Simulation summary

tetragonal BaTh₂SeS₄ in I4/mcm, #140 | HSE06+D3 | total magnetic moment 0.00 μB per formula unit
orthorhombic lanthanum rhodium phosphide La₄Rh₈P₉ in Cmcm, #63 | r2SCAN meta-GGA | total spin moment 0.00 μB/formula unit
BiMg2O4 in Fd-3m | r2SCAN meta-GGA | M_tot per f.u. 0.00 Bohr magnetons
hexagonal FeSe (ferrous selenide) in P6₃mc, #186 | GGA-PBE (remark: not the ground state) | magnetic moment 3.53 μB per formula unit
Li2CuMn3O8 in R-3m | RPBE (remark: another spin order may be lower) | total spin moment 7.93 μB/formula unit
Bi3Te2S in P-3m1 | rev-vdW-DF2 | net moment 0.00 μB/formula unit
trigonal Bi₆Te₂S in P3̄m1, #164 | r²SCAN+D4 | total spin moment 0.00 μB per formula unit
ThTiBr4Cl4 in I-4 | r²SCAN+rVV10 | total magnetic moment 0.00 μB/formula unit
cubic cadmium plutonium fluoride CdPuF₆ in Fm3̄m, #225 | r2SCAN meta-GGA | total spin moment per formula unit 0.00 μB
tetragonal Ag₂MgGeSe₄ in I4̄, #82 | r²SCAN+rVV10 | magnetic moment 0.00 μB/formula unit
L12 Ni₃Ga | GGA-PBEsol | magnetic moment 0.74 μB/formula unit
tetragonal intermetallic CrFe₂Ni₉ in P4/mmm, #123 | r2SCAN meta-GGA | magnetic moment per formula unit 14.90 μB